## Al₆PtTh (P4/mmm), element: Al
PBEsol, harmonic results
ω_upper/ω_lower for the first phonon band gap (PBEsol, 1 if none): 1.24
ZPE (PBEsol): 41.5 meV atom⁻¹
vibrational contribution to the entropy at T = 298 K from DFT-PBEsol: 231.2 J/(mol K)
normalized first moment of the Al partial phonon DOS (PBEsol): 268 1/cm
aluminum mean force constant ⟨F⟩ calculated with PBEsol: 126 N/m
one-dimensional root mean square displacement of aluminum atoms at 0 K (PBEsol): 0.0526 Å

## triiron aluminide (Fe3Al) (Fm3̄m)
PBEsol, harmonic results
ω_upper/ω_lower for the first phonon band gap (PBEsol, 1 if none): 1.17
ZPE (PBEsol): 44.6 meV atom⁻¹
vibrational contribution to the entropy at T = 298 K from DFT-PBEsol: 99.2 J/(mol K)

## Zn₂YPr₂Ca (P4/mmm), element: Ca
PBEsol, harmonic results
ω_upper/ω_lower for the first phonon band gap (PBEsol, 1 if none): 1
ZPE (PBEsol): 19.5 meV atom⁻¹
vibrational contribution to the entropy at T = 298 K from DFT-PBEsol: 265.8 J/(mol K)
normalized first moment of the Ca partial phonon DOS (PBEsol): 128 1/cm
calcium mean force constant ⟨F⟩ calculated with PBEsol: 41 N/m
one-dimensional root mean square displacement of calcium atoms at 0 K (PBEsol): 0.0603 Å

## WC-type osmium monoboride (OsB)
PBEsol, harmonic results
ω_upper/ω_lower for the first phonon band gap (PBEsol, 1 if none): 1.99
ZPE (PBEsol): 72.5 meV atom⁻¹
vibrational contribution to the entropy at T = 298 K from DFT-PBEsol: 36.2 J/(mol K)

## In₂Ir (Fddd)
PBEsol, harmonic results
ω_upper/ω_lower for the first phonon band gap (PBEsol, 1 if none): 1
ZPE (PBEsol): 20.7 meV atom⁻¹
vibrational contribution to the entropy at T = 298 K from DFT-PBEsol: 129.6 J/(mol K)

## Be₂Co₇Tb₃ (R3̄m)
PBEsol, harmonic results
ω_upper/ω_lower for the first phonon band gap (PBEsol, 1 if none): 1.43
ZPE (PBEsol): 38.6 meV atom⁻¹
vibrational contribution to the entropy at T = 298 K from DFT-PBEsol: 364 J/(mol K)
ρc_v (PBEsol, harmonic, 298 K): 2.84 MJ/(m³·K)

## orthorhombic perovskite calcium titanium trioxide (CaTiO3)
PBEsol, harmonic results
ω_upper/ω_lower for the first phonon band gap (PBEsol, 1 if none): 1.32
ZPE (PBEsol): 62.9 meV atom⁻¹
vibrational contribution to the entropy at T = 298 K from DFT-PBEsol: 96.5 J/(mol K)
lab value: standard entropy 93.63 J/(mol K) (perovskite, 298 K)

## Ho3Fe4Ge4 (Immm)
PBEsol, harmonic results
ω_upper/ω_lower for the first phonon band gap (PBEsol, 1 if none): 1
ZPE (PBEsol): 30.4 meV atom⁻¹
vibrational contribution to the entropy at T = 298 K from DFT-PBEsol: 375 J/(mol K)

## TaB (Cmcm)
PBEsol, harmonic results
ω_upper/ω_lower for the first phonon band gap (PBEsol, 1 if none): 2.1
ZPE (PBEsol): 70.0 meV atom⁻¹
vibrational contribution to the entropy at T = 298 K from DFT-PBEsol: 37.2 J/(mol K)

## Pa3Te (Pm-3m), at: R
PBEsol, harmonic results
ω_upper/ω_lower for the first phonon band gap (PBEsol, 1 if none): 1.11
ZPE (PBEsol): 20.9 meV atom⁻¹
vibrational contribution to the entropy at T = 298 K from DFT-PBEsol: 167.2 J/(mol K)
lowest phonon frequency at the R point (PBEsol, imaginary frequencies given as negative): 24 1/cm

## nickel (Ni) (P6₃/mmc)
PBEsol, harmonic results
ω_upper/ω_lower for the first phonon band gap (PBEsol, 1 if none): 1
ZPE (PBEsol): 39.4 meV atom⁻¹
vibrational contribution to the entropy at T = 298 K from DFT-PBEsol: 26.6 J/(mol K)
lab value: Ni (Fm-3m): standard entropy 7.2 cal/(mol K) (298 K, heat capacity integration)

## V₃N₂ (R3̄c)
PBEsol, harmonic results
ω_upper/ω_lower for the first phonon band gap (PBEsol, 1 if none): 1.43
ZPE (PBEsol): 74.9 meV atom⁻¹
vibrational contribution to the entropy at T = 298 K from DFT-PBEsol: 77.0 J/(mol K)
ρc_v (PBEsol, harmonic, 298 K): 3.142 MJ/(m³·K)

## copper tantalum telluride (Cu3TaTe4) (P4̄3m), element: Te
PBEsol, harmonic results
ω_upper/ω_lower for the first phonon band gap (PBEsol, 1 if none): 1.14
ZPE (PBEsol): 24.6 meV atom⁻¹
vibrational contribution to the entropy at T = 298 K from DFT-PBEsol: 319.2 J/(mol K)
normalized first moment of the Te partial phonon DOS (PBEsol): 122 1/cm
tellurium mean force constant ⟨F⟩ calculated with PBEsol: 138 N/m
one-dimensional root mean square displacement of tellurium atoms at 0 K (PBEsol): 0.0388 Å

## Ti₅CN₄ (R3̄m)
PBEsol, harmonic results
ω_upper/ω_lower for the first phonon band gap (PBEsol, 1 if none): 1.31
ZPE (PBEsol): 76.5 meV atom⁻¹
vibrational contribution to the entropy at T = 298 K from DFT-PBEsol: 142 J/(mol K)
ρc_v (PBEsol, harmonic, 298 K): 3.16 MJ/(m³·K)

## Hg₃La (P6₃/mmc)
PBEsol, harmonic results
ω_upper/ω_lower for the first phonon band gap (PBEsol, 1 if none): 1
ZPE (PBEsol): 12.5 meV atom⁻¹
vibrational contribution to the entropy at T = 298 K from DFT-PBEsol: 223.2 J/(mol K)

## Th₂SeI₂ (R3̄m)
PBEsol, harmonic results
ω_upper/ω_lower for the first phonon band gap (PBEsol, 1 if none): 1.18
ZPE (PBEsol): 20.3 meV atom⁻¹
vibrational contribution to the entropy at T = 298 K from DFT-PBEsol: 230.5 J/(mol K)

## Ga₂Y (P6/mmm), element: Ga
PBEsol, harmonic results
ω_upper/ω_lower for the first phonon band gap (PBEsol, 1 if none): 1
ZPE (PBEsol): 27.4 meV atom⁻¹
vibrational contribution to the entropy at T = 298 K from DFT-PBEsol: 111.6 J/(mol K)
normalized first moment of the Ga partial phonon DOS (PBEsol): 157 1/cm
gallium mean force constant ⟨F⟩ calculated with PBEsol: 129 N/m
one-dimensional root mean square displacement of gallium atoms at 0 K (PBEsol): 0.0469 Å

## baddeleyite-type hafnium(IV) oxide (HfO2)
PBEsol, harmonic results
ω_upper/ω_lower for the first phonon band gap (PBEsol, 1 if none): 1
ZPE (PBEsol): 67.4 meV atom⁻¹
vibrational contribution to the entropy at T = 298 K from DFT-PBEsol: 57.0 J/(mol K)
ρc_v (PBEsol, harmonic, 298 K): 2.752 MJ/(m³·K)
lab value: standard entropy 14.18 cal/(mol K) (monoclinic, 298 K)

## LiCe4S5 (I4/m), element: Li
PBEsol, harmonic results
remark: relaxed again to a volume 9% smaller than its try's
ω_upper/ω_lower for the first phonon band gap (PBEsol, 1 if none): 1.13
ZPE (PBEsol): 34.4 meV atom⁻¹
vibrational contribution to the entropy at T = 298 K from DFT-PBEsol: 315 J/(mol K)
normalized first moment of the Li partial phonon DOS (PBEsol): 166 1/cm
lithium mean force constant ⟨F⟩ calculated with PBEsol: 12 N/m
one-dimensional root mean square displacement of lithium atoms at 0 K (PBEsol): 0.1229 Å

## Th₃LaN₄ (Cmmm), element: Th
PBEsol, harmonic results
ω_upper/ω_lower for the first phonon band gap (PBEsol, 1 if none): 1.18
ZPE (PBEsol): 40.8 meV atom⁻¹
vibrational contribution to the entropy at T = 298 K from DFT-PBEsol: 229.6 J/(mol K)
normalized first moment of the Th partial phonon DOS (PBEsol): 113 1/cm
thorium mean force constant ⟨F⟩ calculated with PBEsol: 193 N/m
one-dimensional root mean square displacement of thorium atoms at 0 K (PBEsol): 0.0267 Å

## NiRe₃ (Pm3̄m), element: Ni
PBEsol, harmonic results
ω_upper/ω_lower for the first phonon band gap (PBEsol, 1 if none): 1.19
ZPE (PBEsol): 29.0 meV atom⁻¹
vibrational contribution to the entropy at T = 298 K from DFT-PBEsol: 134.8 J/(mol K)
normalized first moment of the Ni partial phonon DOS (PBEsol): 213 1/cm
nickel mean force constant ⟨F⟩ calculated with PBEsol: 160 N/m
one-dimensional root mean square displacement of nickel atoms at 0 K (PBEsol): 0.0375 Å

## PbNb2O6 (Pbcn)
PBEsol, harmonic results
ω_upper/ω_lower for the first phonon band gap (PBEsol, 1 if none): 1.02
ZPE (PBEsol): 61.9 meV atom⁻¹
vibrational contribution to the entropy at T = 298 K from DFT-PBEsol: 207.9 J/(mol K)

## scandium monobromide (ScBr) (R3̄m)
PBEsol, harmonic results
ω_upper/ω_lower for the first phonon band gap (PBEsol, 1 if none): 1.16
ZPE (PBEsol): 27.4 meV atom⁻¹
vibrational contribution to the entropy at T = 298 K from DFT-PBEsol: 73.0 J/(mol K)

## Hg₄TeSe₂S (I4̄2m)
PBEsol, harmonic results
ω_upper/ω_lower for the first phonon band gap (PBEsol, 1 if none): 1.21
ZPE (PBEsol): 20.0 meV atom⁻¹
vibrational contribution to the entropy at T = 298 K from DFT-PBEsol: 396.8 J/(mol K)